According to LDA, NbNiGe (space group P6_3mc) has a density of states within about 0.2 eV of the Fermi level of 0.625 states/eV per atom.
According to r2SCAN with HSE06 band edges, Sc3Si5 on GaN(000-1) (remark: this method failed its lab check) has an electron barrier of -0.67 eV and a hole barrier of 3.82 eV.